{"compound": "In₃CuP₂Te₂", "space_group": "P4̄m2, tetragonal", "method": "Boltzmann equation in r2SCAN+rVV10", "share of the lattice thermal conductivity that is tunnelling between modes at 300 K by the Boltzmann equation in r2SCAN [%]": 0.46, "ratio of the best direction's lattice thermal conductivity to the worst's at 300 K by the Boltzmann equation in r2SCAN": 1.58, "lattice thermal conductivity in its worst direction at 300 K by the Boltzmann equation in r2SCAN [W/(m K)]": 7.88, "mean width of the phonons, as a share of their frequency, at 300 K by the Boltzmann equation in r2SCAN [%]": 0.80, "mean lattice thermal conductivity in r2SCAN with dispersion forces at 300 K [W/(m K)]": 10.93}
{"compound": "Al₂Ti₃O", "space_group": "P4₁32, cubic", "method": "Boltzmann equation in r2SCAN", "share of the lattice thermal conductivity that is tunnelling between modes at 300 K by the Boltzmann equation in r2SCAN [%]": 2.00, "mean width of the phonons, as a share of their frequency, at 300 K by the Boltzmann equation in r2SCAN [%]": 0.40}
{"compound": "Al₂SeO₆", "space_group": "P321, trigonal", "method": "Boltzmann equation in r2SCAN", "share of the lattice thermal conductivity that is tunnelling between modes at 300 K by the Boltzmann equation in r2SCAN [%]": 4.11, "ratio of the best direction's lattice thermal conductivity to the worst's at 300 K by the Boltzmann equation in r2SCAN": 1.09, "lattice thermal conductivity in its worst direction at 300 K by the Boltzmann equation in r2SCAN [W/(m K)]": 17.72, "mean width of the phonons, as a share of their frequency, at 300 K by the Boltzmann equation in r2SCAN [%]": 0.72, "mean lattice thermal conductivity at 300 K by the Boltzmann equation in r2SCAN [W/(m K)]": 18.24, "mean lattice thermal conductivity in r2SCAN at 300 K in grains of 20 nm [W/(m K)]": 5.5}
{"compound": "LaZnSbO", "space_group": "P4/nmm", "method": "Boltzmann equation in r2SCAN", "share of the lattice thermal conductivity that is tunnelling between modes at 300 K by the Boltzmann equation in r2SCAN [%]": 3.41, "ratio of the best direction's lattice thermal conductivity to the worst's at 300 K by the Boltzmann equation in r2SCAN": 3.33, "lattice thermal conductivity in its worst direction at 300 K by the Boltzmann equation in r2SCAN [W/(m K)]": 1.44, "mean width of the phonons, as a share of their frequency, at 300 K by the Boltzmann equation in r2SCAN [%]": 2.52, "mean lattice thermal conductivity at 300 K by the Boltzmann equation in r2SCAN [W/(m K)]": 3.68}
{"compound": "Cu2MgSiS4", "space_group": "Pmn21", "method": "Boltzmann equation in r2SCAN", "share of the lattice thermal conductivity that is tunnelling between modes at 300 K by the Boltzmann equation in r2SCAN [%]": 3.71, "ratio of the best direction's lattice thermal conductivity to the worst's at 300 K by the Boltzmann equation in r2SCAN": 1.31, "lattice thermal conductivity in its worst direction at 300 K by the Boltzmann equation in r2SCAN [W/(m K)]": 4.09, "mean width of the phonons, as a share of their frequency, at 300 K by the Boltzmann equation in r2SCAN [%]": 2.70, "mean lattice thermal conductivity in r2SCAN at 300 K [W/(m K)]": 4.79}
{"compound": "Mo₅Cu₄O₁₇", "space_group": "P1̄, triclinic", "method": "Boltzmann equation in r2SCAN", "share of the lattice thermal conductivity that is tunnelling between modes at 300 K by the Boltzmann equation in r2SCAN [%]": 35.16, "mean width of the phonons, as a share of their frequency, in r2SCAN at 300 K [%]": 4.9}
{"compound": "BeB₂O₄", "space_group": "Pna2₁, orthorhombic", "method": "Boltzmann equation in r2SCAN", "share of the lattice thermal conductivity that is tunnelling between modes at 300 K by the Boltzmann equation in r2SCAN [%]": 0.41, "ratio of the best direction's lattice thermal conductivity to the worst's at 300 K by the Boltzmann equation in r2SCAN": 1.67, "lattice thermal conductivity in its worst direction at 300 K by the Boltzmann equation in r2SCAN [W/(m K)]": 81.30, "mean width of the phonons, as a share of their frequency, at 300 K by the Boltzmann equation in r2SCAN [%]": 0.23, "mean lattice thermal conductivity in r2SCAN at 300 K [W/(m K)]": 105.5}
{"compound": "In2SiO5", "space_group": "I41/amd", "method": "Boltzmann equation in r2SCAN", "share of the lattice thermal conductivity that is tunnelling between modes at 300 K by the Boltzmann equation in r2SCAN [%]": 3.72, "ratio of the best direction's lattice thermal conductivity to the worst's at 300 K by the Boltzmann equation in r2SCAN": 1.60, "lattice thermal conductivity in its worst direction at 300 K by the Boltzmann equation in r2SCAN [W/(m K)]": 7.73, "mean width of the phonons, as a share of their frequency, at 300 K by the Boltzmann equation in r2SCAN [%]": 1.54, "mean lattice thermal conductivity in r2SCAN at 300 K [W/(m K)]": 10.8}
{"compound": "CuBe2GaTe4", "space_group": "I-42m", "method": "Boltzmann equation in r2SCAN+rVV10", "share of the lattice thermal conductivity that is tunnelling between modes at 300 K by the Boltzmann equation in r2SCAN [%]": 0.32, "ratio of the best direction's lattice thermal conductivity to the worst's at 300 K by the Boltzmann equation in r2SCAN": 1.19, "lattice thermal conductivity in its worst direction at 300 K by the Boltzmann equation in r2SCAN [W/(m K)]": 18.94, "mean width of the phonons, as a share of their frequency, at 300 K by the Boltzmann equation in r2SCAN [%]": 0.67, "mean lattice thermal conductivity at 300 K by the Boltzmann equation in r2SCAN [W/(m K)]": 21.34}
{"compound": "RaSiO3", "space_group": "C2/c", "method": "Boltzmann equation in r2SCAN", "share of the lattice thermal conductivity that is tunnelling between modes at 300 K by the Boltzmann equation in r2SCAN [%]": 7.38, "ratio of the best direction's lattice thermal conductivity to the worst's at 300 K by the Boltzmann equation in r2SCAN": 1.36, "lattice thermal conductivity in its worst direction at 300 K by the Boltzmann equation in r2SCAN [W/(m K)]": 2.11, "mean width of the phonons, as a share of their frequency, at 300 K by the Boltzmann equation in r2SCAN [%]": 2.15, "mean lattice thermal conductivity in r2SCAN at 300 K [W/(m K)]": 2.39}
{"compound": "CuAg₂AsS₄", "space_group": "I4̄, tetragonal", "method": "Boltzmann equation in r2SCAN", "share of the lattice thermal conductivity that is tunnelling between modes at 300 K by the Boltzmann equation in r2SCAN [%]": 31.00, "ratio of the best direction's lattice thermal conductivity to the worst's at 300 K by the Boltzmann equation in r2SCAN": 1.11, "lattice thermal conductivity in its worst direction at 300 K by the Boltzmann equation in r2SCAN [W/(m K)]": 0.45, "mean width of the phonons, as a share of their frequency, at 300 K by the Boltzmann equation in r2SCAN [%]": 7.10, "mean lattice thermal conductivity in r2SCAN at 300 K [W/(m K)]": 0.48}
{"compound": "SrLi₂SiTe₄", "space_group": "I4̄2m, tetragonal", "method": "Boltzmann equation in r2SCAN+rVV10", "share of the lattice thermal conductivity that is tunnelling between modes at 300 K by the Boltzmann equation in r2SCAN [%]": 6.04, "ratio of the best direction's lattice thermal conductivity to the worst's at 300 K by the Boltzmann equation in r2SCAN": 1.24, "lattice thermal conductivity in its worst direction at 300 K by the Boltzmann equation in r2SCAN [W/(m K)]": 1.27, "mean width of the phonons, as a share of their frequency, at 300 K by the Boltzmann equation in r2SCAN [%]": 2.43, "mean lattice thermal conductivity at 300 K by the Boltzmann equation in r2SCAN [W/(m K)]": 1.47}
{"compound": "Cu₂SiO₃", "space_group": "Cmc2₁, orthorhombic", "method": "Boltzmann equation in r2SCAN", "share of the lattice thermal conductivity that is tunnelling between modes at 300 K by the Boltzmann equation in r2SCAN [%]": 9.49, "ratio of the best direction's lattice thermal conductivity to the worst's at 300 K by the Boltzmann equation in r2SCAN": 1.70, "lattice thermal conductivity in its worst direction at 300 K by the Boltzmann equation in r2SCAN [W/(m K)]": 2.82, "mean width of the phonons, as a share of their frequency, at 300 K by the Boltzmann equation in r2SCAN [%]": 2.82, "mean lattice thermal conductivity at 300 K by the Boltzmann equation in r2SCAN [W/(m K)]": 3.73, "mean lattice thermal conductivity in r2SCAN at 300 K in grains of 20 nm [W/(m K)]": 2.57}
{"compound": "Ge₂Te₃", "space_group": "P3̄1m, trigonal", "method": "Boltzmann equation in r2SCAN+rVV10", "share of the lattice thermal conductivity that is tunnelling between modes at 300 K by the Boltzmann equation in r2SCAN [%]": 6.27, "mean width of the phonons, as a share of their frequency, in r2SCAN with dispersion forces at 300 K [%]": 2.5}
{"compound": "olivine-type Mg₂SiS₄", "space_group": "Pnma, orthorhombic", "method": "Boltzmann equation in r2SCAN+rVV10", "share of the lattice thermal conductivity that is tunnelling between modes at 300 K by the Boltzmann equation in r2SCAN [%]": 8.20, "ratio of the best direction's lattice thermal conductivity to the worst's at 300 K by the Boltzmann equation in r2SCAN": 1.98, "lattice thermal conductivity in its worst direction at 300 K by the Boltzmann equation in r2SCAN [W/(m K)]": 3.70, "mean width of the phonons, as a share of their frequency, at 300 K by the Boltzmann equation in r2SCAN [%]": 1.38, "mean lattice thermal conductivity in r2SCAN with dispersion forces at 300 K [W/(m K)]": 5.3}
{"compound": "ordered Mg₀.₅Zn₀.₅Te₀.₅Se₀.₅", "space_group": "R3m, rhombohedral", "method": "Boltzmann equation in r2SCAN+rVV10", "share of the lattice thermal conductivity that is tunnelling between modes at 300 K by the Boltzmann equation in r2SCAN [%]": 0.45, "ratio of the lattice thermal conductivity in r2SCAN with dispersion forces at 300 K in the best direction to that in the worst": 1.34, "lattice thermal conductivity in r2SCAN with dispersion forces at 300 K in the worst direction [W/(m K)]": 11.13, "mean width of the phonons, as a share of their frequency, in r2SCAN with dispersion forces at 300 K [%]": 0.9, "mean lattice thermal conductivity at 300 K by the Boltzmann equation in r2SCAN [W/(m K)]": 13.68}
{"compound": "CdCaO₂", "space_group": "P4/mmm, tetragonal", "method": "Boltzmann equation in r2SCAN", "share of the lattice thermal conductivity that is tunnelling between modes at 300 K by the Boltzmann equation in r2SCAN [%]": 2.12, "ratio of the best direction's lattice thermal conductivity to the worst's at 300 K by the Boltzmann equation in r2SCAN": 1.16, "lattice thermal conductivity in its worst direction at 300 K by the Boltzmann equation in r2SCAN [W/(m K)]": 10.81, "mean width of the phonons, as a share of their frequency, at 300 K by the Boltzmann equation in r2SCAN [%]": 4.08, "mean lattice thermal conductivity in r2SCAN at 300 K [W/(m K)]": 12.0}
{"compound": "DyKTe₂", "space_group": "R3̄m, rhombohedral", "method": "Boltzmann equation in r2SCAN", "share of the lattice thermal conductivity that is tunnelling between modes at 300 K by the Boltzmann equation in r2SCAN [%]": 3.16, "ratio of the best direction's lattice thermal conductivity to the worst's at 300 K by the Boltzmann equation in r2SCAN": 2.07, "lattice thermal conductivity in its worst direction at 300 K by the Boltzmann equation in r2SCAN [W/(m K)]": 1.57, "mean width of the phonons, as a share of their frequency, at 300 K by the Boltzmann equation in r2SCAN [%]": 1.50, "mean lattice thermal conductivity at 300 K by the Boltzmann equation in r2SCAN [W/(m K)]": 2.69, "mean lattice thermal conductivity in r2SCAN at 300 K in grains of 20 nm [W/(m K)]": 1.51}